First-principles data

r2SCAN+rVV10 gives InNb6Se2S6 (P-3, #147) a ħω_p,max − ħω_p,min of 3.91 eV.